r2SCAN gives strontium lanthanum copper telluride (SrLaCuTe3) in No. 62 a magnetic moment of 0.0 μB per atom.
r2SCAN gives iron platinum boride (Fe2Pt6B) in No. 225 a magnetic moment of 0.0 μB per atom.
mBEEF gives HoSb2O4I in No. 123 a magnetic moment of 0.5 μB per atom.
r2SCAN gives Ge2MoN4 in No. 11 a magnetic moment of 0.0 μB per atom.